Simulation summary

At the MACE-MPA-0 (machine-learned potential) level, LuY2LaO6 in P3m1 shows a frequency of the lowest Γ-point optical mode (negative values denote imaginary frequencies) of 61.61 cm^-1. According to DFT-LDA, Al2GeS in I-42d (under biaxial strain of -1.5% in the (110) plane) has a frequency of the lowest Γ-point optical mode (negative values denote imaginary frequencies) of 88.27 cm^-1. According to r²SCAN, KRbAs2F8 in C2 has a frequency of the lowest Γ-point optical mode (negative values denote imaginary frequencies) of 40.94 cm^-1, a direction-averaged optical dielectric constant of 2.131 and a static refractive index n(0) averaged over directions of 1.460. According to GGA-PBEsol, Ba3FeBi2O9 in P-3m1 (+2.25% shear strain between [11-20] and [1-100]) has a frequency of the lowest Γ-point optical mode (negative values denote imaginary frequencies) of 36.46 cm^-1. At the HSE level, BiCdS2I in C2/m shows a frequency of the lowest Γ-point optical mode (negative values denote imaginary frequencies) of 22.20 cm^-1. According to HSE, Sn2Co in Fm-3m (under biaxial strain of -0.5% in the (001) plane) has a frequency of the lowest Γ-point optical mode (negative values denote imaginary frequencies) of 147.9 cm^-1. According to PET-OMAD-S (machine-learned potential), Pb3CdSe2Te2 in R-3m has a frequency of the lowest Γ-point optical mode (negative values denote imaginary frequencies) of 44.43 cm^-1. According to HSE, Ni3IrLu2 in R-3m (keeping the Sc2IrNi3 lattice) has a frequency of the lowest Γ-point optical mode (negative values denote imaginary frequencies) of 95.14 cm^-1. At the GGA-PBEsol level, AlTe in Fm-3m (+1.5% uniaxial strain parallel to [001]) shows a frequency of the lowest Γ-point optical mode (negative values denote imaginary frequencies) of 115.5 cm^-1. At the r²SCAN level, GaAl3N4 in R-3m (-0.75% uniaxial strain along [1-100]) shows a frequency of the lowest Γ-point optical mode (negative values denote imaginary frequencies) of 152.9 cm^-1, a κ_l,avg (300 K) of 22.19 W/m-K, a κ_lat ⊥ c at 300 K of 26.47 W/m-K, a κ_ph ∥ c at 300 K of 13.62 W/m-K and a κ_l,avg (300 K, no isotope scattering) of 22.35 W/m-K. According to HSE, CoTe5 in P2/m (1 GPa) (remark: doubtful) has a frequency of the lowest Γ-point optical mode (negative values denote imaginary frequencies) of -52.82 cm^-1. At the r²SCAN level, In3PS3 in Cm shows a frequency of the lowest Γ-point optical mode (negative values denote imaginary frequencies) of 40.75 cm^-1. According to r²SCAN, Au2In2Sb in P-3m1 (-1.5% uniaxial strain along [11-20]) has a frequency of the lowest Γ-point optical mode (negative values denote imaginary frequencies) of 47.04 cm^-1. According to GGA-PBEsol, AlSc3O in Pmmm has a frequency of the lowest Γ-point optical mode (negative values denote imaginary frequencies) of 160.7 cm^-1, a λ_e-ph of 0.277 and an electron MFP at 300 K of 6.239 nm. According to MACE-MPA-0 (machine-learned potential), Ti4Si3O in Cmmm has a frequency of the lowest Γ-point optical mode (negative values denote imaginary frequencies) of -25.41 cm^-1. According to SevenNet-0 (machine-learned potential), L12 Pd3Cr ([110], [001] shear strain component = +4.5%) (remark: not the ground state) has a frequency of the lowest Γ-point optical mode (negative values denote imaginary frequencies) of 61.13 cm^-1. At the GGA-PBEsol level, PbIn2CaBr6 in R3 (-3% uniaxial strain parallel to [0001]) shows a frequency of the lowest Γ-point optical mode (negative values denote imaginary frequencies) of 35.06 cm^-1, a direction-averaged optical dielectric constant of 4.523, a static refractive index n(0) averaged over directions of 2.127 and a birefringence n_∥ − n_⊥ relative to the optic axis of -0.070. At the r²SCAN level, Au2Pt4CdMg5 in I4/mmm shows a frequency of the lowest Γ-point optical mode (negative values denote imaginary frequencies) of 60.35 cm^-1. At the HSE level, AlY3O in Pm-3m shows a frequency of the lowest Γ-point optical mode (negative values denote imaginary frequencies) of 155.5 cm^-1. At the HSE level, PbSnSr2Si in Pm (under biaxial strain of +1.2% in the (010) plane) shows a frequency of the lowest Γ-point optical mode (negative values denote imaginary frequencies) of 50.46 cm^-1. According to HSE03, β1-Ni3Si (-1% uniaxial strain parallel to [110]) has a frequency of the lowest Γ-point optical mode (negative values denote imaginary frequencies) of 203.8 cm^-1. According to GGA-PBEsol, Pd2LaBaSb2 in P-3m1 has a frequency of the lowest Γ-point optical mode (negative values denote imaginary frequencies) of 34.24 cm^-1, an e-ph resistivity at 300 K (I ∥ ab) of 19.82 μΩ cm, a ρ_c (phonon-limited, 300 K) of 941.5 μΩ cm, a λ_e-ph of 0.259 and an electron MFP at 300 K of 11.18 nm. At the HSE12s level, Pd2LaSrSb2 in P-3m1 shows a frequency of the lowest Γ-point optical mode (negative values denote imaginary frequencies) of 56.30 cm^-1. According to EAM (force field), Ag2CuZr in I-4m2 has a frequency of the lowest Γ-point optical mode (negative values denote imaginary frequencies) of 137.7 cm^-1. At the GGA-PBEsol level, CuAu-type InCuS2 (under biaxial strain of +2% in the (100) plane) shows a frequency of the lowest Γ-point optical mode (negative values denote imaginary frequencies) of 67.42 cm^-1. According to PET-MAD-S 1.6 (machine-learned potential), Al3CuRh2W2 in P4mm has a frequency of the lowest Γ-point optical mode (negative values denote imaginary frequencies) of 107.9 cm^-1. At the PET-MAD-S 1.6 (machine-learned potential) level, Cd5HgS4Te2 in P1 shows a frequency of the lowest Γ-point optical mode (negative values denote imaginary frequencies) of 28.18 cm^-1. At the MACE-MPA-0 (machine-learned potential) level, LaNiRuSi2 in I-4m2 shows a frequency of the lowest Γ-point optical mode (negative values denote imaginary frequencies) of 113.0 cm^-1. According to r²SCAN, Sr2AuBiO6 in C2/m (+1.6% biaxial strain in the (010) plane, other dimensions held) has a frequency of the lowest Γ-point optical mode (negative values denote imaginary frequencies) of 73.95 cm^-1, a direction-averaged optical dielectric constant of 4.983 and a static refractive index n(0) averaged over directions of 2.232. According to HISS, LiRbTeF6 in P312 has a frequency of the lowest Γ-point optical mode (negative values denote imaginary frequencies) of -182.1 cm^-1. According to HSE12s, SnSrP in P4/nmm has a frequency of the lowest Γ-point optical mode (negative values denote imaginary frequencies) of 54.75 cm^-1. At the HSE03 level, ScAgMgTe3 in Cm shows a frequency of the lowest Γ-point optical mode (negative values denote imaginary frequencies) of 31.84 cm^-1.